According to r2SCAN+D3(BJ), C3H6Te [P21/c] has a mean first-shell distance ⟨R⟩ for the Te site of 1.988 Å.